CuMnInTe3 in Cm by r2SCAN+rVV10 and PBEsol+U → strongest IR peak position 179 cm⁻¹, IR intensity of the most intense mode 109 km/mol, total intensity of the IR-active modes 621 km/mol, max. polar LO freq. 209 cm⁻¹
CuN2F2 in C2/m, No. 12 by r2SCAN+rVV10 and HSE06 → strongest IR peak position 416 cm⁻¹, IR intensity of the most intense mode 324 km/mol, total intensity of the IR-active modes 539 km/mol, max. polar LO freq. 528 cm⁻¹
K4ZnP2 in R-3m by r2SCAN+rVV10 and r2SCAN → strongest IR peak position 423 cm⁻¹, IR intensity of the most intense mode 532 km/mol, total intensity of the IR-active modes 1289 km/mol, max. polar LO freq. 449 cm⁻¹
YMgInTe3 in Cmcm by r2SCAN+rVV10 and r2SCAN → strongest IR peak position 126 cm⁻¹, IR intensity of the most intense mode 391 km/mol, total intensity of the IR-active modes 1551 km/mol, max. polar LO freq. 292 cm⁻¹
Ba9Ge4O in I4/m, No. 87 by r²SCAN → strongest IR peak position 224 cm⁻¹, IR intensity of the most intense mode 1838 km/mol, total intensity of the IR-active modes 6781 km/mol, max. polar LO freq. 238 cm⁻¹
K3ReO2(CN)4 in P-1, No. 2 by r²SCAN → strongest IR peak position 762 cm⁻¹, IR intensity of the most intense mode 966 km/mol, total intensity of the IR-active modes 2706 km/mol, max. polar LO freq. 2167 cm⁻¹
Ag3MoO3F3 in R3 by r²SCAN → strongest IR peak position 764 cm⁻¹, IR intensity of the most intense mode 2887 km/mol, total intensity of the IR-active modes 4873 km/mol, max. polar LO freq. 862 cm⁻¹
AgTeO4 in P2_1/c, No. 14 by PBEsol+U → strongest IR peak position 464 cm⁻¹, IR intensity of the most intense mode 755 km/mol, total intensity of the IR-active modes 4990 km/mol, max. polar LO freq. 676 cm⁻¹
CoSb2O3Br2 in P-1, No. 2 by r2SCAN+U+rVV10 and HSE06 → strongest IR peak position 569 cm⁻¹, IR intensity of the most intense mode 842 km/mol, total intensity of the IR-active modes 4073 km/mol, max. polar LO freq. 679 cm⁻¹
Zr2NiRuBi2 in I-42d, No. 122 by r²SCAN → strongest IR peak position 207 cm⁻¹, IR intensity of the most intense mode 902 km/mol, total intensity of the IR-active modes 2420 km/mol, max. polar LO freq. 240 cm⁻¹
Na8SnSi6O18 in R-3m, No. 166 by r²SCAN → strongest IR peak position 935 cm⁻¹, IR intensity of the most intense mode 5955 km/mol, total intensity of the IR-active modes 19589 km/mol, max. polar LO freq. 1182 cm⁻¹
MgZnTe2 in I-42d, No. 122 by r2SCAN+rVV10 and r2SCAN → strongest IR peak position 256 cm⁻¹, IR intensity of the most intense mode 351 km/mol, total intensity of the IR-active modes 808 km/mol, max. polar LO freq. 282 cm⁻¹
Hg2CdS3 in Cmc2_1, No. 36 by r2SCAN+rVV10 and r2SCAN → strongest IR peak position 189 cm⁻¹, IR intensity of the most intense mode 701 km/mol, total intensity of the IR-active modes 2123 km/mol, max. polar LO freq. 296 cm⁻¹
BaCu2V2O8 in I-42d, No. 122 by r2SCAN and HSE06 → strongest IR peak position 767 cm⁻¹, IR intensity of the most intense mode 3223 km/mol, total intensity of the IR-active modes 10466 km/mol, max. polar LO freq. 929 cm⁻¹
K5CuAs2 in P6_3/mmc, No. 194 by r2SCAN+rVV10 and r2SCAN → strongest IR peak position 116 cm⁻¹, IR intensity of the most intense mode 208 km/mol, total intensity of the IR-active modes 855 km/mol, max. polar LO freq. 287 cm⁻¹
CaAl2C2 in P-3m1 by r²SCAN → strongest IR peak position 596 cm⁻¹, IR intensity of the most intense mode 4201 km/mol, total intensity of the IR-active modes 6784 km/mol, max. polar LO freq. 757 cm⁻¹
GeSiO4 in P3_121, No. 152 by r²SCAN → strongest IR peak position 976 cm⁻¹, IR intensity of the most intense mode 1826 km/mol, total intensity of the IR-active modes 4308 km/mol, max. polar LO freq. 1127 cm⁻¹
In2Se2S in I4_1md, No. 109 by r2SCAN+rVV10 and r2SCAN → strongest IR peak position 342 cm⁻¹, IR intensity of the most intense mode 338 km/mol, total intensity of the IR-active modes 951 km/mol, max. polar LO freq. 359 cm⁻¹
La2ZnCoO6 in R-3 by r2SCAN+U and HSE06 → strongest IR peak position 591 cm⁻¹, IR intensity of the most intense mode 1866 km/mol, total intensity of the IR-active modes 8821 km/mol, max. polar LO freq. 681 cm⁻¹
Sn2Sb2Te5 in P-3m1, No. 164 by r2SCAN+rVV10 and r2SCAN → strongest IR peak position 36 cm⁻¹, IR intensity of the most intense mode 8475 km/mol, total intensity of the IR-active modes 10472 km/mol, max. polar LO freq. 161 cm⁻¹
KNiPO4 (potassium nickel phosphate) in Pna2_1, No. 33 by r2SCAN+U and HSE06 → strongest IR peak position 1053 cm⁻¹, IR intensity of the most intense mode 882 km/mol, total intensity of the IR-active modes 3681 km/mol, max. polar LO freq. 1143 cm⁻¹
MgInGaSe4 in I-4, No. 82 by r2SCAN+rVV10 and r2SCAN → strongest IR peak position 274 cm⁻¹, IR intensity of the most intense mode 457 km/mol, total intensity of the IR-active modes 1519 km/mol, max. polar LO freq. 311 cm⁻¹
Cs2Mg(H2P2O7)2·2H2O in P-1 by r²SCAN → strongest IR peak position 2667 cm⁻¹, IR intensity of the most intense mode 8505 km/mol, total intensity of the IR-active modes 34485 km/mol, max. polar LO freq. 3554 cm⁻¹
VO2 (vanadium(IV) oxide) in P1, No. 1 by r2SCAN+U and HSE06 → strongest IR peak position 321 cm⁻¹, IR intensity of the most intense mode 308 km/mol, total intensity of the IR-active modes 5357 km/mol, max. polar LO freq. 859 cm⁻¹